First-principles data

SrIr₂Ge₂ (space group #139) | r2SCAN meta-GGA | modulus of the germanium nuclear quadrupole coupling e²Qq/h 25.9 MHz | highest nuclear quadrupole resonance frequency of germanium 4.31 MHz
Pt₅Ga₃ (space group #65) | r2SCAN meta-GGA | interband imaginary permittivity ε″ at 0.5 eV 19 | interband imaginary permittivity ε″ at 0.75 eV 23 | interband imaginary permittivity ε″ at 1 eV 25 | interband imaginary permittivity ε″ at 1.25 eV 27 | interband imaginary permittivity ε″ at 1.5 eV 24 | interband imaginary permittivity ε″ at 2 eV 19
PtAgAu₃ (space group #15) | r2SCAN meta-GGA | ⟨q_Bader⟩(Pt) -0.17 e | ⟨q_Bader⟩(Ag) 0.32 e | ⟨q_Bader⟩(Au) -0.05 e
FePd6Au2 (space group C2/m) | r2SCAN meta-GGA | Fermi-level density of states 0.56 per eV per atom
Ti₃MoRu₃Co (space group #99), +3% biaxial strain in the (100) plane | r2SCAN meta-GGA | magnetization M 0.25 μB per atom
Zr₂ZnC (space group #194) | r2SCAN meta-GGA | density 6.31 g cm⁻³ | formation energy ΔE_cp relative to the most competing phases 117 meV per atom | cohesive energy per atom 5.69 eV per atom | DOS(E_F) 0.70 per eV per atom
CuIrSiS₄ (space group #74) | HSE06 hybrid DFT | calculated bandgap 2.05 eV
Dy3WO6(BO3) (space group P63) | r2SCAN meta-GGA | Dy RMS displacement per axis at 0 K 0.031 Å | W RMS displacement per axis at 0 K 0.026 Å | B RMS displacement per axis at 0 K 0.051 Å | O RMS displacement per axis at 0 K 0.055 Å
GaGe₂Sb (space group #122) | r2SCAN meta-GGA | volume per atom 26.0 Å3/atom
Sr₄CdSi₇ (space group #5) | r2SCAN meta-GGA | intrinsic London penetration depth from r²SCAN, with any correction for spin-orbit coupling 79 nm | clean-limit coherence length (r2SCAN, with any SOC correction) 725 nm | electron–phonon coupling constant times mean square phonon energy (r2SCAN, including any spin–orbit correction) 232 meV² | ω_log (r2SCAN, with any SOC correction) 18.3 meV
As2Se2S (space group C2/m), As vacancy, site 4i at 0.11 0 0.42 | r2SCAN+rVV10 with HSE06 band edges (remark: further charges may be stable) | zero-phonon line for hole capture in charge state 0 0.79 eV | relaxation energy E_rel (hole capture, initial charge 0) 0.66 eV | average vibrational quantum for hole capture by a center of charge 0 9 meV | lower bound on the Huang–Rhys factor S for hole capture in charge state 0 77.4 | classical nonradiative hole-trapping barrier (defect charge 0 before capture) 0.01 eV
C₂₈H₃₆S₂ (space group #2) | r2SCAN+rVV10 | closest C–H contact distance 1.08 Å | C–C nearest-neighbor distance 1.36 Å | closest C–S contact distance 1.73 Å
In₄NAsP₂ (space group #156) | PET-OMat-S (machine-learned potential) | volume per atom 24.5 Å3/atom
MgVO₃ (space group #63) | DFT-LDA | highest spin magnetic moment among all atomic sites 0.971 μB
PaHBr₆ (space group #2) | r2SCAN+rVV10 | V_zz at the Pa nucleus 26.0 ×10²¹ V/m² | (V_xx − V_yy)/V_zz at the Pa site 0.12 | V_zz at the H nucleus 0.47 ×10²¹ V/m² | (V_xx − V_yy)/V_zz at the H site 0.20 | modulus of the hydrogen nuclear quadrupole coupling e²Qq/h 0.033 MHz | highest nuclear quadrupole resonance frequency of hydrogen 0.026 MHz
BaCoZnP (space group #129) | r2SCAN + spin-orbit coupling | magnetocrystalline anisotropy coefficient -0.16 MJ/m³ | E_MAE -0.085 meV per magnetic atom | spin contribution to the magnetization 0.07 T
BaYAgSeS₂ (space group #63) | r2SCAN+rVV10 (remark: has imaginary modes) | largest imaginary phonon frequency -17 cm⁻¹ | upper limit of the phonon spectrum 285 cm⁻¹ | highest longitudinal-optic mode frequency at the Brillouin zone centre 284 cm⁻¹
Cs2ZnF5 (space group P4/mmm), +2% biaxial strain in the (001) plane, other dimensions held | r2SCAN+SOC (remark: doubtful: the average over energy may be far from the value at the Fermi level itself, and can even change the other way) | electronic density of states near the Fermi level (within about 0.2 eV) 0.879 states/eV per atom
La₂Zn₄Ga₃Al (space group #115) | r2SCAN meta-GGA | average Bader volume of La 22.9 Å³ | average Bader volume of Zn 18.5 Å³ | average Bader volume of Ga 20.2 Å³ | average Bader volume of Al 14.9 Å³
MnGa₂AlS₆ (space group #15) | r2SCAN meta-GGA | rms vibrational amplitude of Mn in the a direction at 298 K 0.095 Å | rms displacement of Mn along the b axis at 298 K 0.079 Å | u_rms,∥c(Mn, 298 K) 0.093 Å | rms vibrational amplitude of Ga in the a direction at 298 K 0.090 Å | rms displacement of Ga along the b axis at 298 K 0.088 Å | u_rms,∥c(Ga, 298 K) 0.085 Å
La₃AgO₆ (space group #10), Vac_O defect, site 2l at 0.5 0.25 0.5 | DD-RSH-CAM (remark: further charges may be stable) | (+2/+1) thermodynamic transition level above the valence band edge 2.18 eV | (+2/+1) thermodynamic transition level below the conduction band edge 1.25 eV
Na₃AsSe₃ (space group #198) | HSE06 hybrid DFT | calculated bandgap 2.83 eV
TlAg₂TcBr₈ (space group #2) | r2SCAN+rVV10 | magnetization M 0.00 μB per atom
MnRuAs (space group #189) | r2SCAN meta-GGA | G-modulus 74.3 GPa | Young's modulus E 195 GPa | Poisson ratio 0.31 | density 8.66 g cm⁻³ | bulk modulus 171 GPa | universal elastic anisotropy index 0.02
TaV₂Be₁₆C₁₀ (space group #123) | r2SCAN meta-GGA | magnetization M 0.00 μB per atom
Mg₂ZnSe₂S (space group #36), Ni_Mg defect | r2SCAN with HSE06 band edges | no. of unpaired e⁻ (charge +1) 3 | no. of unpaired e⁻ (charge 0) 2 | no. of unpaired e⁻ (charge -1) 1
Mo₂GaC (0001) on a Cs₂S (100) substrate | r2SCAN+rVV10 | shortest interatomic distance across the interface 3.31 Å | interface dipole (ID) 2.35 eV
Ga₄BSb₅ (space group #160) | r2SCAN meta-GGA | min. optical phonon freq. at Γ (imag. as negative) 36.58 cm⁻¹
NaTlGa₂Cl₈ (space group #148) | r2SCAN+rVV10 | convex hull distance ΔE_hull 0.0 meV per atom | cohesive energy per atom 3.22 eV per atom | density 3.46 g cm⁻³ | formation energy with SOC -1.536 eV per atom
Ca₂Co₃Pb (space group #166) | GGA-PBEsol | electronic density of states near the Fermi level (within about 0.4 eV) 1.130 states/eV per atom | spin polarisation of the electronic states near the Fermi level -53.80 % | highest spin magnetic moment among all atomic sites 1.261 μB
Ba₂Zn₂O₂TeSe (space group #156) | r2SCAN meta-GGA | Ba RMS displacement per axis at 298 K 0.101 Å | Zn RMS displacement per axis at 298 K 0.114 Å | O RMS displacement per axis at 298 K 0.107 Å | Te RMS displacement per axis at 298 K 0.101 Å | Se RMS displacement per axis at 298 K 0.098 Å
RbSiHSe₃ (space group #12) | r2SCAN+rVV10 | ΔE(VB1–VB2) 0.05 eV